VPd6Pt2 (Fmmm); r2SCAN meta-GGA; interband ε_2 averaged over 800–2500 nm: 80